Simulation summary

## Mg$_2$PtAg (Fm$\bar{3}$m)
DFT (r2SCAN) results
cell volume V: 264.6 Å³
number of formula units Z: 4

## CaPt$_2$As (I$\bar{4}$2d)
PET-MAD-S 1.6 (machine-learned potential) results
cell volume V (16 atoms): 410.8 Å³
volume per atom: 25.68 Å³

## α-Ti$_3$SiC$_2$
SCAN results
cell volume V: 143.2 Å³
number of atoms in the cell: 12

## RbLiFe$_2$Br$_8$ (C2/m)
r2SCAN+U+rVV10 results
cell volume V (24 atoms): 774.5 Å³

## PbNbO$_3$ (Pm$\bar{3}$m)
MACE-MPA-0 (machine-learned potential) results
cell volume V (5 atoms): 69.76 Å³
volume per atom: 13.95 Å³

## BaSrZnMoO$_6$ (F$\bar{4}$3m)
DFT (PBEsol) results
cell volume V (40 atoms): 510.3 Å³
volume per atom: 12.76 Å³

## AlGaP$_2$ (P$\bar{4}$m2)
DFT (PBEsol) results
cell volume V: 81.16 Å³
number of formula units Z: 1

## D022 TaAl$_3$ (I4/mmm)
DFT (PBEsol) results
cell volume V (Z = 2): 124.6 Å³